Hg4PtCl2 (I4/mmm, no. 139) was studied in r2SCAN+rVV10, where its bandgap calculated with spin–orbit coupling (SOC) equals 0.00 eV.